First-principles data

LaCu₃Al₂ in Cmmm by r2SCAN => conventional cell volume 202.2 Å³, number of formula units Z 2
SnPbSe₂ in P4/mmm by PET-OMAD-S (machine-learned potential) => conventional cell volume (Z = 1) 109.7 Å³
Ba3Pt4Sn4 in I-43m by r2SCAN => volume of the conventional unit cell 603.2 Å³, number of atoms in the cell 22
Ag₂Ga in Cmcm by PBEsol => cell volume (12 atoms) 196.8 Å³
Mg₂AgAu in P4/mmm by PBEsol => volume of the conventional unit cell (4 atoms) 69.62 Å³, volume per atom 17.41 Å³
Al2Co in P-3m1 by PET-OMat-S (machine-learned potential) => volume of the unit cell 40.95 Å³, number of formula units Z 1
potassium hexabromotellurate (K₂TeBr₆) in I4/m by PET-MAD-S 1.6 (machine-learned potential) => cell volume (Z = 2) 616.4 Å³
ZrSi₂O₆ in C222 by PBEsol => volume of the conventional unit cell (18 atoms) 309.3 Å³, volume per atom 17.19 Å³
InAlHfO5 in P2/m by r²SCAN+rVV10 => unit cell volume (Z = 8) 809.6 Å³, volume per atom 12.65 Å³
Ca₂PtSe in R3̄m by PBEsol => unit cell volume (hexagonal axes) 293.7 Å³, number of atoms in the cell 12
rhombohedral tungsten disulfide by r²SCAN+D4 => cell volume (hexagonal axes) 164.1 Å³, number of atoms in the cell 9
β-quartz silica by HSE06 => cell volume V 123.0 Å³, number of formula units Z 3
Au₅Cu in P4/mmm by PBEsol => unit-cell volume 96.44 Å³, number of atoms in the cell 6
SrCo₂Ga₂ in Fddd by MACE-MPA-0 (machine-learned potential) => unit cell volume (Z = 8) 754.4 Å³
InAlAs₂ in Pna2₁ by r2SCAN => volume of the unit cell 407.2 Å³, number of atoms in the cell 16
SnGe₇ in Amm2 by GFN1-xTB (tight binding) => unit cell volume 403.7 Å³, number of formula units Z 2
oxygen difluoride (OF₂) in Aea2 by r²SCAN+rVV10 => volume of the unit cell (Z = 4) 166.3 Å³
LiPt3Al5Sn in P3m1 by r2SCAN => volume of the conventional unit cell (Z = 1) 168.6 Å³, volume per atom 16.86 Å³
VWSi₄ in Cmmm by PET-OMAD-S (machine-learned potential) => cell volume (12 atoms) 155.8 Å³
tin monophosphide (SnP) in P3̄m1 by PBE => unit cell volume (Z = 2) 104.5 Å³
Ag2Pd3Zn in P4/mmm by SevenNet-0 (machine-learned potential) => unit-cell volume (Z = 1) 96.01 Å³, volume per atom 16.00 Å³
Ta₄CoGe in P4/mcc by r2SCAN => unit cell volume (12 atoms) 193.8 Å³
KAuTe in P6₃/mmc by HSE06 => unit cell volume 191.6 Å³, number of formula units Z 2
Ga2NP in P3m1 by PET-MAD-S 1.6+D3(BJ) (machine-learned potential) => unit cell volume (8 atoms) 122.7 Å³, volume per atom 15.34 Å³